SnMo3S2Se6 (space group P3m1) by r2SCAN+rVV10 => conventional cell volume 253.4 Å³, number of formula units Z 1
Y2O2(O2) (space group P-3m1) by r2SCANh => unit cell volume (Z = 1) 81.24 Å³, volume per atom 13.54 Å³
FeSbOF6 (space group Cc) by r2SCAN+U => unit-cell volume 549.0 Å³, number of atoms in the cell 36
ordered Cd0.5Zn0.5Se (space group P3m1) by DFT (r2SCAN) => unit-cell volume 412.7 Å³, number of atoms in the cell 16
La3Pd2Sb4 (space group C2/m) by r2SCAN+rVV10 => volume of the unit cell 481.5 Å³, number of formula units Z 2, volume per atom 26.75 Å³
SrLuAl4Ge4 (space group P2/m) by PET-MAD-S 1.6 (machine-learned potential) => unit cell volume 214.6 Å³, number of atoms in the cell 10, volume per atom 21.46 Å³
In3GaAs2Sb2 (space group Fmm2) by PET-MAD-S 1.6 (machine-learned potential) => unit cell volume (32 atoms) 960.5 Å³, volume per atom 30.02 Å³
Ni4FeO5 (space group I4/m) by r2SCAN+U => unit cell volume (20 atoms) 187.2 Å³, volume per atom 9.360 Å³